Calculated properties

Bi1 F8 Mg1 Sb1 [Cm] by vdW-DF2 -> unit cell volume 328.8 Å³, number of atoms in the cell 22
Ca3SeSi3 [Cmmm] by GGA-PBEsol -> cell volume 424.5 Å³, number of formula units Z 2, volume per atom 30.32 Å³
Cu2 O9 V4 [P-3c1] by PBE+U -> unit cell volume (30 atoms) 311.1 Å³
Al1 Ga2 Sb3 [Cm] by MACE-MPA-0 (machine-learned potential) -> cell volume (24 atoms) 714.9 Å³
HfGe3 [Cmcm] by r²SCAN -> cell volume 3058 Å³, number of formula units Z 40
Hg1 Mn2 Se1 Te2 [P3m1] by SevenNet-l3i5 (machine-learned potential) (remark: not the ground state) -> cell volume (Z = 1) 186.3 Å³
CaMgSi [Pnma] by PET-OMat-S+D3(BJ) (machine-learned potential) -> unit cell volume (Z = 4) 262.1 Å³
Ag6CdGa [P4/mmm] by DFT-LDA -> volume of the conventional unit cell 130.2 Å³, number of formula units Z 1
Ag1 I4 K3 [P-421c] by r²SCAN+rVV10 -> cell volume V 587.7 Å³, number of formula units Z 2, volume per atom 36.73 Å³
C1 Y1 Zn1 [Cmcm] by rev-vdW-DF2 -> unit cell volume 186.6 Å³, number of atoms in the cell 12
Ti1 W3 [R-3m] by EAM (force field) -> volume of the conventional unit cell (hexagonal axes, 12 atoms) 195.1 Å³
B2 Rh1 Ti2 [Pbam] by r²SCAN -> cell volume (20 atoms) 219.8 Å³
PdGa [Pm-3m] by MS2 -> volume of the conventional unit cell 29.04 Å³, number of atoms in the cell 2
α-Co2SiO4 by optB86b-vdW -> unit cell volume 287.3 Å³, number of formula units Z 4
Pd1 Rb2 Te1 [Cmcm] by HSE -> unit-cell volume 569.6 Å³, number of atoms in the cell 16
Ir6 Mo1 Ta1 [P-6m2] by MACE-MPA-0 (machine-learned potential) -> conventional cell volume 118.4 Å³, number of atoms in the cell 8
BaAl2SnO6 [Imm2] by GGA-PBE -> cell volume (20 atoms) 229.3 Å³, volume per atom 11.47 Å³
Hg4 S1 Se1 Te2 [P3m1] by TM -> cell volume V (8 atoms) 248.6 Å³, volume per atom 31.07 Å³
Al4 In1 N5 [I-4] by r²SCAN -> cell volume (80 atoms) 904.8 Å³, volume per atom 11.31 Å³
K1 Li2 Se4 V1 [I-42m] by r²SCAN -> cell volume (Z = 2) 413.9 Å³
Pd1 Pt1 Zn2 [P4/mmm] by r²SCAN -> unit cell volume (4 atoms) 56.08 Å³
La2 N1 Sc2 Sn2 [I4/mmm] by PET-MAD-S 1.6 (machine-learned potential) -> cell volume 346.7 Å³, number of atoms in the cell 14
Si2 Ti1 W3 [P3212] by r²SCAN -> conventional cell volume (18 atoms) 261.5 Å³
Mo2 Nb1 S8 Ta1 [Imm2] by PBE+D3(BJ) -> volume of the unit cell 431.9 Å³, number of formula units Z 2
I2 Sn2 Te1 [R-3m] by rev-vdW-DF2 -> unit cell volume (hexagonal axes, Z = 3) 561.1 Å³
O7 Pb1 Sm2 Zr1 [Imma] by r²SCAN -> cell volume V (44 atoms) 615.6 Å³
Ga4SbAs3 [P63mc] by PET-OMat-S (machine-learned potential) -> unit cell volume 405.1 Å³, number of atoms in the cell 16
Ac2 Cl1 N1 O1 [I-4m2] by r²SCAN -> cell volume (Z = 2) 241.5 Å³
Fe2 Hf1 Mg4 Rh8 Zr1 [I4/mmm] by PET-OMat-S (machine-learned potential) -> volume of the unit cell (32 atoms) 486.6 Å³
Ge2 Si1 Sr2 [C2/c] by r²SCAN -> unit cell volume (40 atoms) 1107 Å³, volume per atom 27.67 Å³
Ag3 As1 O4 [C2/c] by r²SCAN -> volume of the conventional unit cell 470.7 Å³, number of atoms in the cell 32, volume per atom 14.71 Å³
MgHgTe2 [P-4m2] by HSE -> volume of the unit cell 138.1 Å³, number of atoms in the cell 4